Ca16VSi7O32 [P1, No. 1]; DFT-r2SCAN; volume of the unit cell 693.3 Å³; number of formula units Z 1